DFT results

At the r2SCAN+U level, TiAgRbF₇ (No. 4) shows a mean atomic volume of 16 Å³ per atom.